| Formula | Space group | Case | Functional | Remark | Result |
|---|---|---|---|---|---|
| monoclinic Pb3NdAlTi3O12 | Cm, No. 8 | - | r2SCAN | 4f levels left out | computed band-gap energy 2.23 eV |
| ordered ferroelectric HZO | - | iron diffusing interstitially, q=+3, unpaired electrons: 1 | HSE06 | If the spin changes on the way, to 3 unpaired electrons, the barrier in r2SCAN in the smaller cell could be as low as 2.37 eV; If the spin changes on the way, to 5 unpaired electrons, the barrier in r2SCAN could be as low as 2.23 eV; If the spin changes on the way, to 5 unpaired electrons, the barrier in HSE06 could be as low as 2.06 eV; In earlier runs, with structures that HSE06 relaxed itself, its barrier was 3.26 eV, so r2SCAN's may not suit this or the later methods; this method missed its lab check | ΔEm ([1 0 0] direction) 3.43 eV |
| monoclinic cadmium sulfite (CdSO3) | P21/c, No. 14 | - | r2SCAN | - | distance between the nearest sulfur and oxygen atoms 1.53 Å; distance between the nearest cadmium and oxygen atoms 2.27 Å |
| hexagonal Ba2Sr3Al5Ge | P-6m2, No. 187 | - | r2SCAN | - | n(Ba 5p) per atom summed over filled states 5.9; occupied Ba 5p band center relative to the Fermi level -14.36 eV; n(Al 3p) per atom summed over filled states 2.6; occupied Al 3p band center relative to the Fermi level -2.32 eV; n(Ge 4s) per atom summed over filled states 1.8; occupied Ge 4s band center relative to the Fermi level -7.31 eV |